PET-OMAD-S (machine-learned potential) predicts that WNbAsP$_3$ (No. 8) has a conventional cell volume of 186.6 Å³, a number of atoms in the cell of 12 and a volume per atom of 15.55 Å³.
DFT-PBEsol gives AuCu3-type Sn$_3$Gd (remark: not the ground state) a conventional cell volume (Z = 1) of 100.3 Å³.
DFT-PBEsol gives TaNb7O12 (R3) a conventional cell volume (hexagonal axes, 60 atoms) of 805.3 Å³.
r²SCAN+D3(BJ)-ATM gives MoAl$_2$Ba$_3$O$_9$ (No. 164) a conventional cell volume of 184.0 Å³ and a number of formula units Z of 1.
DFT-PBEsol predicts that Bi$_3$SbO$_2$Se$_4$ (No. 8) has a conventional cell volume (20 atoms) of 478.5 Å³ and a volume per atom of 23.92 Å³.
DFT-r2SCAN predicts that Mn$_7$F$_{16}$ (No. 148) has a conventional cell volume (hexagonal axes, 69 atoms) of 934.3 Å³.
DFT-PBEsol predicts that CaAuP (I-4m2) has a conventional cell volume (12 atoms) of 249.1 Å³.
DFT-r2SCAN gives LaBiIrO6 (Pc) a conventional cell volume (18 atoms) of 257.2 Å³ and a volume per atom of 14.29 Å³.
DFT-r2SCAN predicts that SnZrVWS$_8$ (No. 2) has a conventional cell volume (12 atoms) of 260.0 Å³.
r²SCAN+U predicts that Gd3VO5(OH)3 (P21/m) has a conventional cell volume of 337.2 Å³ and a number of atoms in the cell of 30.
DFT-PBEsol gives Al$_4$PtGe (No. 123) a conventional cell volume of 106.4 Å³, a number of atoms in the cell of 6 and a volume per atom of 17.74 Å³.
DFT-r2SCAN predicts that PbAgI$_3$ (No. 12) has a conventional cell volume of 819.6 Å³ and a number of formula units Z of 4.
DFT-r2SCAN gives V$_2$TaN$_3$ (No. 187) a conventional cell volume (Z = 1) of 55.94 Å³.
HSEsol gives ScAu$_2$TlCl$_6$ (No. 12) a conventional cell volume of 638.6 Å³ and a number of formula units Z of 2.
PET-MAD-S 1.6 (machine-learned potential) predicts that In$_3$Hg$_2$Ag$_3$Te$_8$ (No. 81) has a conventional cell volume (Z = 1) of 550.8 Å³ and a volume per atom of 34.43 Å³.
DFT-r2SCAN gives Rh$_2$MoMg (No. 123) a conventional cell volume of 58.72 Å³ and a number of atoms in the cell of 4.